Computed values

| Crystal | Space group | System | Method | Remark | γ$_{surf}$ [J m-2] |
|---|---|---|---|---|---|
| In5As3Se3 | Cm | (110) surface | r²SCAN+rVV10 | may be polar | 0.7 |
| Sr$_2$AuTaO$_6$ | P2$_1$/m, no. 11 | (1 0 $\bar{1}$) surface | r2SCAN | - | 1.2 |
| Cu$_6$PtO$_8$ | Immm, no. 71 | (1 1 0) surface | r2SCAN | - | 1.2 |
| Ti$_2$GaGe$_3$ | Amm2, no. 38 | (1 0 4) surface | r2SCAN | - | 1.4 |
| Sr$_3$As$_4$ | Fdd2, no. 43 | (1 0 0) surface, 2 As termination above 3 Sr | r²SCAN+rVV10 | - | 0.7 |
| C8H24Cl4N2Pb | Cmc21 | (110) surface, ending in half a plane of H over H (out of 3 H), H (out of H2Cl), C, C (out of CCl), half a plane of H, H, half a plane of H, half a plane of H, C, Cl (out of CCl), C, H, HCl (out of H2Cl), 2 H (out of 3 H), half a plane of H and Pb | r²SCAN+rVV10 | - | 0.1 |